Task: estimate the r2SCAN+U result for BiFe2O6Sb in R3, rhombohedral.
Answer: conventional cell volume (hexagonal axes, Z = 3) 386.1 Å³

Q: What does MACE-MPA-0 (machine-learned potential) give for Cd3SSe2 in P-3m1, trigonal?
A: The conventional cell volume is 136.3 Å³ and the number of formula units Z is 1.

Q: What does DFT (PBEsol) give for AuCsO2 in Cmcm, orthorhombic?
A: The conventional cell volume is 384.3 Å³ and the number of atoms in the cell is 16.

Q: What does rev-vdW-DF2 give for In2SeTe in Cm, monoclinic?
A: The conventional cell volume is 529.2 Å³, the number of atoms in the cell is 16 and the volume per atom is 33.08 Å³.